First-principles data

PBEsol run on L10 MnNi (space group P4/mmm) (remark: doubtful: it relaxed to a cell whose proportions differ from the given one's by over 8%) finished: unit-cell volume = 21.97 Å³, number of atoms in the cell = 2
r²SCANh run on CaZrN2 (space group R-3m) finished: unit-cell volume (hexagonal axes) = 158.6 Å³, number of formula units Z = 3